| compound | symmetry | theory | result |
|---|---|---|---|
| monoclinic Ag5H3F2 | C2/m | PBEsol | unit cell volume (20 atoms) 231.5 Å³ |
| HfMoO4 | Cmmm | MACE-MPA-0 (machine-learned potential) | volume of the unit cell (Z = 2) 151.1 Å³ |
| SrCaLa2Ni | P4/mmm | r2SCAN | unit cell volume 183.8 Å³; number of formula units Z 1 |
| trigonal ordered Mg0.5Cd0.5Te | P3m1 | PBEsol | cell volume V 136.7 Å³; number of atoms in the cell 4 |
| LaAu | Pnma | PBEsol | unit-cell volume 211.9 Å³; number of atoms in the cell 8 |
| GeSiO4 | F-43m | rigid-ion Morse (force field) | volume of the unit cell 452.7 Å³; number of formula units Z 4 |
| trigonal KTlTeF6 | P-31c | r2SCAN | cell volume V 370.4 Å³; number of formula units Z 2; volume per atom 20.58 Å³ |
| triclinic SnGeSi8C10 | P1 | GFN1-xTB (tight binding) | cell volume 230.5 Å³; number of formula units Z 1 |
| Ba2MgBi2 | Cmc21 | MACE-MPA-0+D3(BJ) (machine-learned potential) | cell volume V (20 atoms) 777.1 Å³; volume per atom 38.86 Å³ |
| trigonal CrMoCN | P3m1 | PBEsol | unit cell volume (4 atoms) 36.19 Å³ |
| orthorhombic YCoSb | Pnma | r2SCAN | unit cell volume 242.8 Å³; number of formula units Z 4 |
| rhombohedral TlCuTa2Se4 | R3m | r2SCAN | conventional cell volume (hexagonal axes) 507.6 Å³; number of atoms in the cell 24; volume per atom 21.15 Å³ |
| tetragonal hafnium germanate | I41/a | SevenNet-l3i5 (machine-learned potential) | cell volume V 253.7 Å³; number of formula units Z 4; volume per atom 10.57 Å³ |
| monoclinic K2SrI2Br2 | C2/m | r2SCAN+rVV10 | unit cell volume 525.0 Å³; number of atoms in the cell 14 |
| tetragonal Pb2BiNbO6 | P4/mmm | PBEsol | unit cell volume (10 atoms) 149.8 Å³ |
| tetragonal ordered Mg0.4Zn0.6Te | I-4m2 | PBEsol | unit cell volume 600.4 Å³; number of atoms in the cell 20 |